Simulation summary

r2SCAN predicts that tetragonal La₂CuN₂F₂ (space group I4/mmm) has a reflectivity for light of wavelength 450 nm of 13 %, a reflectivity for light of wavelength 550 nm of 12 %, a reflectivity for light of wavelength 633 nm of 20 % and a reflectivity for light of wavelength 650 nm of 22 %.
r2SCAN gives Hf2PdPt (space group Pmn21) a reflectivity for light of wavelength 450 nm of 42 %, a reflectivity for light of wavelength 550 nm of 50 %, a reflectivity for light of wavelength 633 nm of 51 % and a reflectivity for light of wavelength 650 nm of 51 %.
r2SCAN gives tetragonal Pd₈Ag (space group I4/mmm) a reflectivity for light of wavelength 450 nm of 64 %, a reflectivity for light of wavelength 550 nm of 68 %, a reflectivity for light of wavelength 633 nm of 70 % and a reflectivity for light of wavelength 650 nm of 71 %.
r²SCAN+rVV10 predicts that TlCa3I8 (space group R-3m) has a reflectivity for light of wavelength 450 nm of 13 %, a reflectivity for light of wavelength 550 nm of 11 %, a reflectivity for light of wavelength 633 nm of 11 % and a reflectivity for light of wavelength 650 nm of 12 %.
r2SCAN predicts that tetragonal Hf₃Pd₁₂Bi (space group P4/mmm) has a reflectivity for light of wavelength 450 nm of 62 %, a reflectivity for light of wavelength 550 nm of 59 %, a reflectivity for light of wavelength 633 nm of 56 % and a reflectivity for light of wavelength 650 nm of 56 %.
r2SCAN predicts that orthorhombic Y₂Pd₃Ga₄ (space group Cmce) has a reflectivity for light of wavelength 450 nm of 46 %, a reflectivity for light of wavelength 550 nm of 55 %, a reflectivity for light of wavelength 633 nm of 64 % and a reflectivity for light of wavelength 650 nm of 65 %.
r²SCAN+rVV10 gives trigonal Cs₃Pb₂Br₉ (space group P3̄m1) a reflectivity for light of wavelength 450 nm of 16 %, a reflectivity for light of wavelength 550 nm of 8 %, a reflectivity for light of wavelength 633 nm of 8 % and a reflectivity for light of wavelength 650 nm of 8 %.
r2SCAN gives orthorhombic ZrRh₆In₅ (space group Cmmm) a reflectivity for light of wavelength 450 nm of 52 %, a reflectivity for light of wavelength 550 nm of 50 %, a reflectivity for light of wavelength 633 nm of 50 % and a reflectivity for light of wavelength 650 nm of 50 %.
r2SCAN predicts that cubic YAu₅ (space group F4̄3m) has a reflectivity for light of wavelength 450 nm of 60 %, a reflectivity for light of wavelength 550 nm of 56 %, a reflectivity for light of wavelength 633 nm of 55 % and a reflectivity for light of wavelength 650 nm of 56 %.
r2SCAN gives cubic U₄Tc₇Si₆ (space group Im3̄m) a reflectivity for light of wavelength 450 nm of 56 %, a reflectivity for light of wavelength 550 nm of 59 %, a reflectivity for light of wavelength 633 nm of 58 % and a reflectivity for light of wavelength 650 nm of 58 %.
r2SCAN predicts that orthorhombic Mn₃Zn₅ (space group Cmmm) has a reflectivity for light of wavelength 450 nm of 56 %, a reflectivity for light of wavelength 550 nm of 56 %, a reflectivity for light of wavelength 633 nm of 62 % and a reflectivity for light of wavelength 650 nm of 62 %.
r2SCAN predicts that Sc2Rh4GaGe (space group P4/mmm) has a reflectivity for light of wavelength 450 nm of 39 %, a reflectivity for light of wavelength 550 nm of 45 %, a reflectivity for light of wavelength 633 nm of 51 % and a reflectivity for light of wavelength 650 nm of 52 %.
r2SCAN predicts that orthorhombic YSc₃Zn₂ (space group Pmc2₁) has a reflectivity for light of wavelength 450 nm of 51 %, a reflectivity for light of wavelength 550 nm of 52 %, a reflectivity for light of wavelength 633 nm of 58 % and a reflectivity for light of wavelength 650 nm of 58 %.
r2SCAN gives tetragonal CaRhPtGe₂ (space group I4̄m2) a reflectivity for light of wavelength 450 nm of 41 %, a reflectivity for light of wavelength 550 nm of 45 %, a reflectivity for light of wavelength 633 nm of 55 % and a reflectivity for light of wavelength 650 nm of 56 %.
r2SCAN predicts that hexagonal AuZr₄N₃ (space group P6₃/mmc) has a reflectivity for light of wavelength 450 nm of 54 %, a reflectivity for light of wavelength 550 nm of 59 %, a reflectivity for light of wavelength 633 nm of 64 % and a reflectivity for light of wavelength 650 nm of 66 %.
r2SCAN gives Zr2RuPt5 (space group Pbam) a reflectivity for light of wavelength 450 nm of 58 %, a reflectivity for light of wavelength 550 nm of 55 %, a reflectivity for light of wavelength 633 nm of 53 % and a reflectivity for light of wavelength 650 nm of 53 %.
r²SCAN+rVV10 predicts that cubic Ag₄Te₃ (space group Fd3̄m) has a reflectivity for light of wavelength 450 nm of 25 %, a reflectivity for light of wavelength 550 nm of 10 %, a reflectivity for light of wavelength 633 nm of 27 % and a reflectivity for light of wavelength 650 nm of 59 %.
r2SCAN predicts that Pd4Cu3In (space group P4/mmm) has a reflectivity for light of wavelength 450 nm of 55 %, a reflectivity for light of wavelength 550 nm of 60 %, a reflectivity for light of wavelength 633 nm of 63 % and a reflectivity for light of wavelength 650 nm of 63 %.
r2SCAN predicts that hexagonal Y₃IrAgAuIn₃ (space group P6̄) has a reflectivity for light of wavelength 450 nm of 47 %, a reflectivity for light of wavelength 550 nm of 50 %, a reflectivity for light of wavelength 633 nm of 58 % and a reflectivity for light of wavelength 650 nm of 58 %.
r2SCAN predicts that Sc2Ru3Ga (space group R-3m) has a reflectivity for light of wavelength 450 nm of 56 %, a reflectivity for light of wavelength 550 nm of 59 %, a reflectivity for light of wavelength 633 nm of 63 % and a reflectivity for light of wavelength 650 nm of 63 %.
r2SCAN gives rhombohedral Mg₄Zn₂In (space group R3̄m) a reflectivity for light of wavelength 450 nm of 78 %, a reflectivity for light of wavelength 550 nm of 83 %, a reflectivity for light of wavelength 633 nm of 81 % and a reflectivity for light of wavelength 650 nm of 81 %.